When HfInIrRu (F-43m) is calculated with mBEEF, the cell volume per atom is 16.2 A^3/atom. When Mg4TeSe3 (Pm-3m) (-1% biaxial strain in the (111) plane) is calculated with HISS, the cell volume per atom is 21.6 A^3/atom.